Simulation summary

DFT (r2SCAN) run on ordered Ba0.5Ca0.5Ge2 (Immm, #71) finished: L* (CIELAB colour) = 69, CIELAB red-green coordinate a* = 0.00, b* coordinate in CIELAB colour space = -7, CIELAB chroma C* = 7
r2SCAN with HSE06 band edges run on cubic silver oxide (Pn-3m, #224), Eu incorporated on the Ag sublattice (Eu_Ag), chemical potentials set by the host's decomposition products (remark: further charges may be stable) finished: E_form at the VBM (q = +2) = 1.10 eV, E_form at the VBM (q = +1) = 1.28 eV, E_form at the VBM (q = 0) = 2.40 eV